Computed values

[HSE06] Ba₂TiCuN [P4/mmm, #123]: density of states within about 0.2 eV of the Fermi level = 0.270 states/eV per atom
[r2SCAN+rVV10 shifted to the HSE06 gap] Ba₆PtS₅ [C2/m, #12]: onset of direct absorption at 1 per μm = 3.36 eV, calculated onset above band gap = 0.08 eV, onset of direct absorption at 10 per μm = 3.41 eV, direct absorption at 589 nm = 0.00 per μm, efficiency of an ideal solar cell 0.5 μm thick by direct absorption = 1.9 %
[r2SCAN] silver zinc phosphate (AgZnPO₄) [I4̄, #82]: gap slope with pressure = -6.1 meV/GPa, calculated gap slope with log volume = 0.50 eV, calculated least direct gap slope with log volume = 0.08 eV, hydrostatic bulk modulus = 81.5 GPa
[vdW-DF3-opt2] BaNiF6 [R-3m], +2% uniaxial strain along [1-100]: energy relative to the unstrained cell = 1.129 meV/atom, uniaxial stress, positive in tension = 1.250 GPa
[r2SCAN+rVV10] RuOF [P3m1, #156]: lowest optical phonon at the zone centre (negative if imaginary) = 347.5 cm⁻¹
[r2SCAN] Ir₂PtGe₄ [C2/m, #12]: bulk modulus = 137 GPa
[r2SCAN] glassy 46.9SnO₂-38.9ZnO-14.3Ga₂O₃ (mol%) (remark: a learned potential made the glass): static dielectric constant = 14.807
[r2SCAN+SOC] TaAgInSn [Pmmm, #47]: volume = 19.7 Å³ per atom